Calculated properties

Task: estimate the r2SCAN result for beta-FeB.
Answer: total magnetic moment 1.93 μB per formula unit

Q: What does PBE give for PbO2 (I4/mmm)?
A: The net moment is 0.00 μB per formula unit.